Computed values

When Sr2Cu2S3 in C2/m is calculated with r²SCAN, the volume of the conventional unit cell (14 atoms) is 314.0 Å³. We ran MACE-MPA-0 (machine-learned potential) on TiRuO4 in #113 and found that its volume of the conventional unit cell is 129.8 Å³, its number of atoms in the cell is 12 and its volume per atom is 10.82 Å³.